Simulation summary

With GGA-PBEsol, we obtain for Sc2TiGe (Cmcm, No. 63) (cell parameters taken from TiNb2Ge) a calculated band gap Eg of 0.0 eV.
With phonons alone in r2SCAN, at 300 K, we obtain for BaAuZn2Ge (I4mm, No. 107) an electron MFP at 300 K from r²SCAN of 8.0 nm.
With HSE06+D3(BJ), we obtain for alpha-CuP2O4H4 a calculated E_LUMO − E_HOMO of 4.223 eV and a maximum atom-resolved spin moment of 0.796 μB.
With TM, we obtain for WTi2Se6 (P-31m, No. 162) a formation energy per atom of -0.7 eV per atom.
Calculations on Ru5GaAl6 (Immm, No. 71) with r²SCAN yield a 4d-projected local density of states at the Fermi level per eV per ruthenium atom of 0.21, a 4s-projected local density of states at the Fermi level per eV per gallium atom of 0.017, a 4p-projected local density of states at the Fermi level per eV per gallium atom of 0.17 and a 3p-projected local density of states at the Fermi level per eV per aluminum atom of 0.063.
Calculations on BaTiIrGa (F-43m, No. 216) with PET-OMAD-S (machine-learned potential) yield a formation energy per atom of 0.1 eV per atom.
Calculations on LaIrRhAs2(100) surface (P4/nmm, No. 129) (6.5 Å thick layer) with rev-vdW-DF2 yield a workfunction of 4.1 eV.
With r2SCAN+rVV10, we obtain for PdPt3Se8 (R-3m, No. 166) an elastic modulus c11 of 138 GPa, an elastic modulus c12 of 48.0 GPa, an elastic modulus c13 of 16.3 GPa, an elastic modulus c33 of 31.5 GPa, an elastic modulus c44 of 7.8 GPa and an elastic modulus c14 of 1.1 GPa.
Calculations on terbium replacing calcium (Tb_Ca) in CaAlTaO5 (C2/c, No. 15) with r2SCAN with HSE06 band edges (remark: further charges may be stable) yield a number of unpaired spins in the +1 charge state (4f electrons not counted) of 0.00 and a number of unpaired spins in the 0 charge state (4f electrons not counted) of 1.
With HSE, we obtain for ordered In1.2Ga0.8Te5 (P4/m, No. 83) a calculated band gap Eg of 1.5 eV.
With r²SCAN, we obtain for PrGa3(BO3)4 (R32, No. 155) a formation energy per atom of -2.6 eV per atom.
With r²SCAN, we obtain for MgZrNi4 (F-43m, No. 216) a bulk modulus of 166 GPa.
With r²SCAN, we obtain for Mg3Pt5Ge(115) surface (P4/nmm, No. 129) a γ_surf of 1.3 J/m².
Calculations on a bcc V(110)/tetragonal AlInAs2(100) [zincblende (110)] junction with r2SCAN+rVV10 yield a d_min (film–substrate) of 2.49 Å and an interface dipole of 0.721 eV.
Calculations on MgAu2ZnGa (P3m1, No. 156) with r²SCAN yield an interband contribution to ε2 at 3 eV of 18 and an interband contribution to ε2 at 5 eV of 3.6.
With PET-OMat-S (machine-learned potential), we obtain for Ru2GeAl (P4/mmm, No. 123) a lowest zone-centre optic mode frequency (negative when imaginary) of 89.86 cm⁻¹.
With r²SCAN, we obtain for TaNiRh (P6_3/mmc, No. 194) a reflectance at a wavelength of 450 nm of 53 %, a reflectance at a wavelength of 550 nm of 48 %, a reflectance at a wavelength of 633 nm of 46 % and a reflectance at a wavelength of 650 nm of 47 %.
Calculations on BaPb2Sc4O9 (R-3m, No. 166) with r²SCAN yield a calculated smallest direct gap of 2.619 eV.
With r²SCAN, we obtain for Sr2PtAuP2 (P-6m2) a principal component of the electric field gradient at the strontium site of -2.28 ×10²¹ V/m², a Sr-site field-gradient asymmetry parameter of 0.00, a Sr quadrupolar coupling constant CQ (absolute value) of 16.8 MHz and a position of the highest-frequency peak in the strontium NQR spectrum of 2.81 MHz.
With r2SCAN+rVV10, we obtain for RbRaBi (P6_3/mmc, No. 194) an average Bader charge of Rb of 0.67 e, an average Bader charge of Ra of 1.23 e and an average Bader charge of Bi of -1.90 e.
Calculations on C6H16Cl2N2Pd (Cc) with r2SCAN+rVV10 shifted to the HSE06 gap yield an optical absorption edge at 1 μm⁻¹ (direct transitions only) of 4.13 eV, a calculated E_onset − Eg of 0.04 eV, an optical absorption edge at 10 μm⁻¹ (direct transitions only) of 4.23 eV, a linear absorption coefficient (direct transitions, 589 nm) of 0.00 per μm and a theoretical maximum power conversion efficiency of a 0.5 μm thick solar cell from direct absorption of 0.0 %.
Calculations on GdYbAgS3 (C2/m, No. 12) with r²SCAN yield a magnitude of the Gd spin magnetic moment with spin-orbit coupling of 6.95 μB.
Calculations on Hg3STe2 (Imm2, No. 44) with GGA-PBEsol yield a mean atomic volume of 31 Å3/atom.
Calculations on SbB2O3(CO3) (P6_3/mmc, No. 194) with r2SCAN+rVV10 yield a net magnetization of 0.0 Bohr magnetons per atom.